Task: estimate the r2SCAN+U result for Mg2Mn2Ta2O9 (magnesium manganese tantalum oxide) [P-3c1] (calculated at 300 K).
Answer: frequency at which the normalised accumulated lattice thermal conductivity for 100 nm crystallites reaches 50% 70 cm^-1 and frequency at which the normalised accumulated lattice thermal conductivity for 100 nm crystallites reaches 90% 174 cm^-1

Task: estimate the DFT (r2SCAN) result for La4Zr3O12 [P-1] (at 600 K).
Answer: frequency at which the normalised accumulated lattice thermal conductivity for 100 nm crystallites reaches 50% 64 cm^-1 and frequency at which the normalised accumulated lattice thermal conductivity for 100 nm crystallites reaches 90% 200 cm^-1

Q: What does r2SCAN+rVV10 give for ScPSe2S2 [P-1] (at 600 K)?
A: The frequency at which the normalised accumulated lattice thermal conductivity for 100 nm crystallites reaches 50% is 38 cm^-1 and the frequency at which the normalised accumulated lattice thermal conductivity for 100 nm crystallites reaches 90% is 105 cm^-1.

Task: estimate the r2SCAN+U result for Ga2AlCrO6 (gallium aluminum chromium oxide) [R3] (calculated at 600 K).
Answer: frequency at which the normalised accumulated lattice thermal conductivity for 100 nm crystallites reaches 50% 113 cm^-1 and frequency at which the normalised accumulated lattice thermal conductivity for 100 nm crystallites reaches 90% 295 cm^-1

Task: estimate the DFT (r2SCAN) result for InGeO3 [P-31m] (calculated at 600 K).
Answer: frequency at which the normalised accumulated lattice thermal conductivity for 100 nm crystallites reaches 50% 73 cm^-1 and frequency at which the normalised accumulated lattice thermal conductivity for 100 nm crystallites reaches 90% 182 cm^-1

Q: What does r2SCAN+U give for Sr3Ni2O5 (strontium nickel oxide) [Immm] (calculated at 300 K)?
A: The frequency at which the normalised accumulated lattice thermal conductivity for 100 nm crystallites reaches 50% is 112 cm^-1 and the frequency at which the normalised accumulated lattice thermal conductivity for 100 nm crystallites reaches 90% is 280 cm^-1.

Q: What does r2SCAN+rVV10 give for MgGa2Se4 [R-3m] (at 300 K)?
A: The frequency at which the normalised accumulated lattice thermal conductivity for 100 nm crystallites reaches 50% is 67 cm^-1 and the frequency at which the normalised accumulated lattice thermal conductivity for 100 nm crystallites reaches 90% is 111 cm^-1.

Q: What does DFT (r2SCAN) give for monoclinic ZnAs2 (calculated at 600 K)?
A: The frequency at which the normalised accumulated lattice thermal conductivity for 100 nm crystallites reaches 50% is 48 cm^-1 and the frequency at which the normalised accumulated lattice thermal conductivity for 100 nm crystallites reaches 90% is 109 cm^-1.

Q: What does r2SCAN+rVV10 give for TlPrTe2 (thallium praseodymium telluride) [R-3m] (calculated at 300 K)?
A: The frequency at which the normalised accumulated lattice thermal conductivity for 100 nm crystallites reaches 50% is 31 cm^-1 and the frequency at which the normalised accumulated lattice thermal conductivity for 100 nm crystallites reaches 90% is 118 cm^-1.

Q: What does DFT (r2SCAN) give for Na2PtF6 (sodium platinum fluoride) [P321] (calculated at 300 K)?
A: The frequency at which the normalised accumulated lattice thermal conductivity for 100 nm crystallites reaches 50% is 27 cm^-1 and the frequency at which the normalised accumulated lattice thermal conductivity for 100 nm crystallites reaches 90% is 79 cm^-1.

Task: estimate the DFT (r2SCAN) result for La6Cu6O17 (lanthanum copper oxide) [P312] (calculated at 300 K).
Answer: frequency at which the normalised accumulated lattice thermal conductivity for 100 nm crystallites reaches 50% 46 cm^-1 and frequency at which the normalised accumulated lattice thermal conductivity for 100 nm crystallites reaches 90% 219 cm^-1

Task: estimate the DFT (r2SCAN) result for CrSbTe [P213] (at 300 K).
Answer: frequency at which the normalised accumulated lattice thermal conductivity for 100 nm crystallites reaches 50% 64 cm^-1 and frequency at which the normalised accumulated lattice thermal conductivity for 100 nm crystallites reaches 90% 96 cm^-1

Task: estimate the r2SCAN+U result for DyMnO3 (dysprosium manganese oxide) [Pnma] (calculated at 300 K).
Answer: frequency at which the normalised accumulated lattice thermal conductivity for 100 nm crystallites reaches 50% 81 cm^-1 and frequency at which the normalised accumulated lattice thermal conductivity for 100 nm crystallites reaches 90% 403 cm^-1

Task: estimate the r2SCAN+U result for ScV2O6 (scandium vanadium oxide) [Cm] (calculated at 300 K).
Answer: frequency at which the normalised accumulated lattice thermal conductivity for 100 nm crystallites reaches 50% 93 cm^-1 and frequency at which the normalised accumulated lattice thermal conductivity for 100 nm crystallites reaches 90% 537 cm^-1

Q: What does r2SCAN+U give for MnTaO4 (manganese tantalum oxide) [C2/m] (calculated at 600 K)?
A: The frequency at which the normalised accumulated lattice thermal conductivity for 100 nm crystallites reaches 50% is 80 cm^-1 and the frequency at which the normalised accumulated lattice thermal conductivity for 100 nm crystallites reaches 90% is 331 cm^-1.

Task: estimate the r2SCAN+rVV10 result for InAsTe3 [P21/m] (at 300 K).
Answer: frequency at which the normalised accumulated lattice thermal conductivity for 100 nm crystallites reaches 50% 32 cm^-1 and frequency at which the normalised accumulated lattice thermal conductivity for 100 nm crystallites reaches 90% 90 cm^-1

Q: What does DFT (r2SCAN) give for Cs2AlP3O10 [P21/c] (calculated at 300 K)?
A: The frequency at which the normalised accumulated lattice thermal conductivity for 100 nm crystallites reaches 50% is 41 cm^-1 and the frequency at which the normalised accumulated lattice thermal conductivity for 100 nm crystallites reaches 90% is 326 cm^-1.

Task: estimate the r2SCAN+U result for MgCoCr4O8 (magnesium cobalt chromium oxide) [I-4m2] (calculated at 600 K).
Answer: frequency at which the normalised accumulated lattice thermal conductivity for 100 nm crystallites reaches 50% 110 cm^-1 and frequency at which the normalised accumulated lattice thermal conductivity for 100 nm crystallites reaches 90% 268 cm^-1

Task: estimate the r2SCAN+rVV10 result for ordered RhTeI0.5Br0.5 [Cm] (calculated at 600 K).
Answer: frequency at which the normalised accumulated lattice thermal conductivity for 100 nm crystallites reaches 50% 50 cm^-1 and frequency at which the normalised accumulated lattice thermal conductivity for 100 nm crystallites reaches 90% 82 cm^-1

Q: What does DFT (r2SCAN) give for ZnAl4As4Se [R3m] (calculated at 600 K)?
A: The frequency at which the normalised accumulated lattice thermal conductivity for 100 nm crystallites reaches 50% is 92 cm^-1 and the frequency at which the normalised accumulated lattice thermal conductivity for 100 nm crystallites reaches 90% is 145 cm^-1.

Task: estimate the r2SCAN+rVV10 result for FeSb2Se4 [C2/m] (at 300 K).
Answer: frequency at which the normalised accumulated lattice thermal conductivity for 100 nm crystallites reaches 50% 39 cm^-1 and frequency at which the normalised accumulated lattice thermal conductivity for 100 nm crystallites reaches 90% 112 cm^-1

Task: estimate the r2SCAN+rVV10 result for Ba2Zr6BCl17 [I4/m] (calculated at 300 K).
Answer: frequency at which the normalised accumulated lattice thermal conductivity for 100 nm crystallites reaches 50% 33 cm^-1 and frequency at which the normalised accumulated lattice thermal conductivity for 100 nm crystallites reaches 90% 211 cm^-1

Q: What does r2SCAN+U give for SrV2O5 (strontium vanadium oxide) [Pmmn] (calculated at 600 K)?
A: The frequency at which the normalised accumulated lattice thermal conductivity for 100 nm crystallites reaches 50% is 89 cm^-1 and the frequency at which the normalised accumulated lattice thermal conductivity for 100 nm crystallites reaches 90% is 539 cm^-1.

Q: What does r2SCAN+rVV10 give for Cu2As2Se5 [C2/m] (calculated at 300 K)?
A: The frequency at which the normalised accumulated lattice thermal conductivity for 100 nm crystallites reaches 50% is 40 cm^-1 and the frequency at which the normalised accumulated lattice thermal conductivity for 100 nm crystallites reaches 90% is 114 cm^-1.

Q: What does r2SCAN+rVV10 give for WMoTe2Se2 [P3m1] (at 300 K)?
A: The frequency at which the normalised accumulated lattice thermal conductivity for 100 nm crystallites reaches 50% is 70 cm^-1 and the frequency at which the normalised accumulated lattice thermal conductivity for 100 nm crystallites reaches 90% is 116 cm^-1.

Q: What does DFT (r2SCAN) give for LiGaSi (lithium gallium silicide) [F-43m] (calculated at 300 K)?
A: The frequency at which the normalised accumulated lattice thermal conductivity for 100 nm crystallites reaches 50% is 94 cm^-1 and the frequency at which the normalised accumulated lattice thermal conductivity for 100 nm crystallites reaches 90% is 165 cm^-1.

Task: estimate the DFT (r2SCAN) result for YRhTe (yttrium rhodium telluride) [F-43m] (calculated at 300 K).
Answer: frequency at which the normalised accumulated lattice thermal conductivity for 100 nm crystallites reaches 50% 86 cm^-1 and frequency at which the normalised accumulated lattice thermal conductivity for 100 nm crystallites reaches 90% 126 cm^-1

Task: estimate the DFT (r2SCAN) result for BaLaAlO4 (barium lanthanum aluminum oxide) [P212121] (calculated at 600 K).
Answer: frequency at which the normalised accumulated lattice thermal conductivity for 100 nm crystallites reaches 50% 55 cm^-1 and frequency at which the normalised accumulated lattice thermal conductivity for 100 nm crystallites reaches 90% 275 cm^-1

Task: estimate the r2SCAN+rVV10 result for KCeSiS4 [P21] (at 600 K).
Answer: frequency at which the normalised accumulated lattice thermal conductivity for 100 nm crystallites reaches 50% 35 cm^-1 and frequency at which the normalised accumulated lattice thermal conductivity for 100 nm crystallites reaches 90% 192 cm^-1

Q: What does r2SCAN+rVV10 give for K2PaSe3 [C2/m] (at 600 K)?
A: The frequency at which the normalised accumulated lattice thermal conductivity for 100 nm crystallites reaches 50% is 40 cm^-1 and the frequency at which the normalised accumulated lattice thermal conductivity for 100 nm crystallites reaches 90% is 96 cm^-1.

Task: estimate the DFT (r2SCAN) result for SrGaS3 (strontium gallium sulfide) [P-1] (calculated at 600 K).
Answer: frequency at which the normalised accumulated lattice thermal conductivity for 100 nm crystallites reaches 50% 43 cm^-1 and frequency at which the normalised accumulated lattice thermal conductivity for 100 nm crystallites reaches 90% 123 cm^-1

Task: estimate the r2SCAN+U+rVV10 result for TiBr2 (titanium bromide) [P-3m1] (calculated at 300 K).
Answer: frequency at which the normalised accumulated lattice thermal conductivity for 100 nm crystallites reaches 50% 58 cm^-1 and frequency at which the normalised accumulated lattice thermal conductivity for 100 nm crystallites reaches 90% 96 cm^-1